DFT results

Crystal & Symmetry & Method & Volume per atom [Å³ per atom] \\
\hline
CaScAu$_{2}$Ga$_{2}$ & P$\bar{3}$m1 & DFT (r2SCAN) & 20.2 \\
YBiSe$_{3}$ & P2$_{1}$/m & r2SCAN+rVV10 & 29.9 \\